Computed values

| Compound | Symmetry | Method | Result |
|---|---|---|---|
| C12H24Cl2N4NiO18Sr2 | P-1 | r2SCAN+U+rVV10 | in-plane hole effective mass m*h,∥ 9.7 m₀; valence band DOS mass 6.5 m₀; NV (300 K) 4.2e+20 cm^-3; ΔE to next VB (same spin) 0.39 eV; depth of the opposite-spin valence-band top below the VBM 0.43 eV |
| Br4 Ca1 Eu1 | P2/m, monoclinic | r2SCAN+rVV10 | in-plane hole effective mass m*h,∥ 19 m₀; valence band DOS mass 18 m₀; NV (300 K) 1.9e+21 cm^-3; ΔE to next VB (same spin) 0.00 eV |